{"formula": "(110)-oriented GeV2O4F2 surface", "sg": "Pnma", "case": "top layer O, then V", "xc": "r2SCAN+U", "surface energy γ [J m-2]": 1.14}
{"formula": "(112)-oriented GaPd4La2Si3 surface", "sg": "P-4m2", "case": "top layer PdSi, then La2Pd2GaSi", "xc": "r²SCAN", "surface energy γ [J m-2]": 1.15}
{"formula": "(22-1)-oriented SnBeMg11Si11As24 surface", "sg": "P1", "xc": "r²SCAN", "remark": "may be polar", "surface energy γ [J m-2]": 0.75}
{"formula": "kutnahorite (CaMnC2O6)", "case": "(0001)-oriented surface, top layer a half layer of Mn, then CO3", "xc": "r2SCAN+U", "surface energy γ [J m-2]": 0.88}
{"formula": "(20-3)-oriented WTi3 surface", "sg": "P2_1/m", "case": "top layer WTi3, then WTi3", "xc": "r²SCAN", "surface energy γ [J m-2]": 2.23}
{"formula": "(201)-oriented Ir2TbP surface", "sg": "Pnma", "xc": "r²SCAN", "surface energy γ [J m-2]": 1.50}
{"formula": "(311)-oriented KRbCsSb surface", "sg": "F-43m", "xc": "r2SCAN+rVV10", "remark": "may be polar", "surface energy γ [J m-2]": 0.38}
{"formula": "Sc3O4", "sg": "Fd-3m", "case": "(100) surface", "xc": "GGA-PBEsol", "surface energy γ [J m-2]": 1.08}